* beta-cadmium diphosphide: r²SCAN mean electron mass 0.60 m_e